With r2SCAN+rVV10, we obtain for monoclinic Sn4Se9 (C2/m, No. 12) a conventional cell volume of 1401 Å³, a number of atoms in the cell of 52 and a volume per atom of 26.94 Å³.

Calculations on cubic AgGeF3 (P213, No. 198) with r²SCAN yield a conventional cell volume of 352.2 Å³ and a number of atoms in the cell of 20.

Calculations on monoclinic Ni6Si5 (P21/m, No. 11) with r²SCAN yield a conventional cell volume of 263.1 Å³ and a number of atoms in the cell of 22.

With GGA-PBE, we obtain for GeHfSn2Si2N8 (Pm) a conventional cell volume of 200.2 Å³ and a number of formula units Z of 1.

With r2SCAN+rVV10, we obtain for monoclinic HgZn2O3 (P21, No. 4) a conventional cell volume of 928.8 Å³ and a number of formula units Z of 12.

Calculations on tetragonal ScHfPt6 (P4/mmm, No. 123) with MACE-MPA-0 (machine-learned potential) yield a conventional cell volume (8 atoms) of 130.4 Å³.

Calculations on rhombohedral InGeSe (R-3m, No. 166) with r2SCAN+rVV10 yield a conventional cell volume (hexagonal axes) of 490.9 Å³ and a number of atoms in the cell of 18.

Calculations on monoclinic InGaAl2Se6 (Pm, No. 6) with MACE-MPA-0 (machine-learned potential) yield a conventional cell volume of 276.8 Å³ and a number of formula units Z of 1.

Calculations on trigonal SnMoS2Se2 (P3m1, No. 156) with LDA yield a conventional cell volume (6 atoms) of 121.2 Å³ and a volume per atom of 20.20 Å³.

With r²SCAN, we obtain for MnAl2Se3S (P1) a conventional cell volume of 170.2 Å³ and a number of formula units Z of 1.

With r2SCAN+U+rVV10, we obtain for trigonal Pb2NiF6 (P-3m1, No. 164) a conventional cell volume of 116.3 Å³ and a number of formula units Z of 1.

Calculations on tetragonal KMn2Zn2As3 (P-4m2, No. 115) with r²SCAN yield a conventional cell volume of 175.2 Å³ and a number of atoms in the cell of 8.

Calculations on monoclinic HfPtTe4 (P2/m, No. 10) with PBE+D3(BJ) yield a conventional cell volume of 160.8 Å³ and a number of atoms in the cell of 6.

With r²SCAN, we obtain for tetragonal PaNiP (I41md, No. 109) a conventional cell volume of 200.8 Å³ and a number of formula units Z of 4.

Calculations on TaNb3W2C3 (P3m1) with PET-MAD-S 1.6 (machine-learned potential) yield a conventional cell volume (Z = 1) of 121.1 Å³.

With HSE, we obtain for tetragonal Li2Cu4TiWTe8 (I-4m2, No. 119) a conventional cell volume (32 atoms) of 944.0 Å³.